Simulation summary

Compound  Symmetry  Theory  Remark  Total magnetic moment per formula unit [μB]
Ni2Ca3Ge3  #63  r²SCAN  -  0.00
SOBr2  #29  r2SCAN+D4  -  0.00
Zn3Tl2Te4  #15  r²SCAN  -  0.00
WKSe2  #2  r²SCAN  -  0.00
CoLa2PN  #11  r²SCAN  -  0.00
CrCs2OBr5  #107  HSE  another spin order may be lower  1.00
V3SI7  #8  r2SCAN+U+rVV10  -  6.00
Y6TeO12  #148  r2SCAN+rVV10  -  0.00
Zr2Ta2SnC3Sb  P3m1  r2SCAN+rVV10  -  0.00
In2CoS4  #82  v2-sregTM  another spin order may be lower  3.00
W3B4  #71  r²SCAN  -  0.00
Rh3Co4Ti  Pmm2  r²SCAN  doubtful; another spin order may be lower  7.56
Ir4Y3Ca3Ge2Si4  #38  r²SCAN  -  0.00
Li2BaBi2  P4/nmm  r2SCAN+rVV10  -  0.00
RbMgScF6  F-43m  r²SCAN  -  0.00
BaMn2As2 (barium manganese arsenide)  #139  r²SCAN  -  0.00